Calculated properties

PBEsol run on Ti3N2O (C2/m) finished: volume of the unit cell = 226.0 Å³, number of atoms in the cell = 24
PBE0 run on orthorhombic Na3Sr2TaO6 (Fddd) finished: conventional cell volume (Z = 8) = 1367 Å³
PBEsol run on tetragonal Ba2TiNbO6 (P4/mmm) finished: conventional cell volume (Z = 1) = 130.9 Å³
r²SCAN+rVV10 run on As2Se3 (C2) finished: unit cell volume (Z = 4) = 533.4 Å³, volume per atom = 26.67 Å³
SevenNet-0 (machine-learned potential) run on cubic NbTaCo4 (F-43m) finished: unit cell volume (24 atoms) = 306.4 Å³
PBEsol run on half-Heusler YPtSb finished: unit cell volume (Z = 4) = 278.3 Å³
PBEsol run on rhombohedral Ag3CuBr8 (R-3m) finished: volume of the unit cell (hexagonal axes) = 875.1 Å³, number of formula units Z = 3
r²SCAN run on tetragonal Sr2Cu6P5 (I4/mmm) finished: cell volume V = 410.3 Å³, number of formula units Z = 2
BLYP run on beta-ThAs2 finished: cell volume (6 atoms) = 155.6 Å³, volume per atom = 25.93 Å³
r²SCAN run on monoclinic ZnCdSe4 (P2_1/c) finished: cell volume V = 273.8 Å³, number of formula units Z = 2
r²SCAN run on BaLaN (P4/nmm) finished: unit-cell volume = 193.4 Å³, number of atoms in the cell = 6
r²SCAN run on hcp Mg (P63/mmc) finished: unit-cell volume (2 atoms) = 45.16 Å³
PBEsol run on hexagonal Sc2Nb3VN6 (P6_3/mcm) finished: volume of the conventional unit cell = 246.7 Å³, number of formula units Z = 2
PBE0 run on triclinic SnPbSi8Ge8C2 (P1) finished: unit cell volume = 401.1 Å³, number of atoms in the cell = 20
PET-MAD-S 1.6 (machine-learned potential) run on tetragonal BaMg2P2 (I4/mmm) finished: unit cell volume (Z = 2) = 241.6 Å³, volume per atom = 24.16 Å³
r²SCAN run on monoclinic MoAs2 (C2/m) finished: volume of the conventional unit cell (Z = 4) = 203.5 Å³